Computed values

r²SCAN gives Pd3Sb2P (Cmc21) a net magnetic moment of 0.00 μB per formula unit.
r²SCAN gives RuNiSr2O6 (I4/m) (remark: the magnetic order is undecided) a net magnetic moment of 4.0 μB per formula unit.
r²SCAN predicts that Ruddlesden–Popper bilayer strontium ruthenate (I4/mmm) (remark: the magnetic order is undecided) has a net magnetic moment of 4.10 μB per formula unit.
r2SCAN+rVV10 predicts that NaLiBiSbSe4 (P2/m) has a net magnetic moment of 0.00 μB per formula unit.
r2SCAN+U gives Ni2BiPbO6 (R3) a net magnetic moment of 0.85 μB per formula unit.
optB86b-vdW predicts that TeI3Cl (Pmn21) has a net magnetic moment of 0.00 μB per formula unit.
GGA-PBE predicts that NbMoBC (Cmcm) has a net magnetic moment of 0.00 μB per formula unit.
r2SCAN+rVV10 predicts that CaAs2 (P21/m) has a net magnetic moment of 0.00 μB per formula unit.